Within r2SCAN+rVV10 with HSE06 band edges, the Cs2P3(001) (Fmmm)/CaO(100) (Fm-3m) heterointerface is found to have a valence-band offset (Cs2P3 minus CaO) of 3.38 eV and a conduction-band offset (Cs2P3 minus CaO) of -0.539 eV.
Within r2SCAN+rVV10 with HSE06 band edges, the InGaAs2(100) (P-4m2) [zincblende (110)]/ScAlN2(110) (Pmc21) [wurtzite (10-10)] heterointerface, fit 3 is found to have a valence-band offset (InGaAs2 minus ScAlN2) of 1.82 eV and a conduction-band offset (InGaAs2 minus ScAlN2) of -1.83 eV.
the KAs(001) (P212121)/Ga2AsP(100) (P-4m2) [zincblende (110)] heterointerface was studied in r2SCAN+rVV10 with HSE06 band edges, where its valence-band offset (KAs minus Ga2AsP) equals 1.13 eV and its conduction-band offset (KAs minus Ga2AsP) equals 0.71 eV.
F-43m InSb(110) on P-4m2 InGaSb2(112) [zincblende (110)], fit 2 was studied in r2SCAN+rVV10 (remark: not checked against measurements), where its valence-band offset (InSb minus InGaSb2) equals -0.09 eV and its conduction-band offset (InSb minus InGaSb2) equals -0.06 eV.
R-3 BaSnF6(01-12) on P2/c ScNbO4(110) was studied in r2SCAN+rVV10 with HSE06 band edges, where its valence-band offset (BaSnF6 minus ScNbO4) equals -3.30 eV and its conduction-band offset (BaSnF6 minus ScNbO4) equals -0.69 eV.
R-3m CuInO2(01-12) on I-42d AgAlS2(110) was studied in r2SCAN+rVV10 with HSE06 band edges, where its valence-band offset (CuInO2 minus AgAlS2) equals 0.350 eV and its conduction-band offset (CuInO2 minus AgAlS2) equals -1.16 eV.
Within r2SCAN+rVV10 with HSE06 band edges, the CdSe(100) (F-43m)/As2O5(100) (P212121) heterointerface is found to have a valence-band offset (CdSe minus As2O5) of 1.55 eV and a conduction-band offset (CdSe minus As2O5) of -0.854 eV.
Within r2SCAN+rVV10 with dielectric-dependent hybrid r2SCAN band edges, the CdSnP2(101) (I-42d)/CdGeAs2(101) (I-42d) heterointerface, fit 2 (remark: not checked against measurements) is found to have a valence-band offset (CdSnP2 minus CdGeAs2) of -0.43 eV and a conduction-band offset (CdSnP2 minus CdGeAs2) of 0.40 eV.
Within r2SCAN+rVV10 with HSE06 band edges, the CrSBr(001) (Pmmn)/Ge(110) (Fd-3m) heterointerface is found to have a valence-band offset (CrSBr minus Ge) of -1.33 eV and a conduction-band offset (CrSBr minus Ge) of -0.269 eV.
the PbO(100) (Pbcm)/SnO2(100) (P42/mnm) heterointerface, fit 2 was studied in r2SCAN+rVV10 with HSE06 band edges, where its valence-band offset (PbO minus SnO2) equals 2.60 eV and its conduction-band offset (PbO minus SnO2) equals 2.65 eV.
Within r2SCAN+rVV10 with HSE06 band edges, the MoS2(0001) (P63/mmc)/C(111) (Fd-3m) heterointerface is found to have a valence-band offset (MoS2 minus C) of 1.15 eV and a conduction-band offset (MoS2 minus C) of -2.71 eV.
the AgGaS2(110) (I-42d)/ZnSiAs2(110) (I-42d) heterointerface, fit 2 was studied in r2SCAN+rVV10 with dielectric-dependent hybrid r2SCAN band edges (remark: this method missed its lab check), where its valence-band offset (AgGaS2 minus ZnSiAs2) equals -1.02 eV and its conduction-band offset (AgGaS2 minus ZnSiAs2) equals -0.14 eV.
the RbO(011) (Immm)/K2SO4(100) (Pnma) heterointerface was studied in r2SCAN+rVV10 with HSE06 band edges, where its valence-band offset (RbO minus K2SO4) equals 3.82 eV and its conduction-band offset (RbO minus K2SO4) equals -0.27 eV.
R-3m RbLaS2(10-14) on I4/mmm Ca4P2O(001) was studied in r2SCAN+rVV10 with HSE06 band edges, where its valence-band offset (RbLaS2 minus Ca4P2O) equals -1.60 eV and its conduction-band offset (RbLaS2 minus Ca4P2O) equals -0.205 eV.
Within r2SCAN+rVV10, F-43m AlAs(111)A on F-43m CdS(111)B, fit 3 (remark: not checked against measurements) is found to have a valence-band offset (AlAs minus CdS) of 0.57 eV and a conduction-band offset (AlAs minus CdS) of 0.72 eV.
Within r2SCAN+rVV10 with HSE06 band edges, the SrZrN2(10-14) (R-3m)/KNbO3(010) (Amm2) heterointerface is found to have a valence-band offset (SrZrN2 minus KNbO3) of 3.20 eV and a conduction-band offset (SrZrN2 minus KNbO3) of 1.06 eV.